DFT results

Calculations on Na₂Se₂Sr in P3̄m1, No. 164 with PET-MAD-S 1.6 (machine-learned potential) yield an average volume per atom of 27.6 Å³ per atom.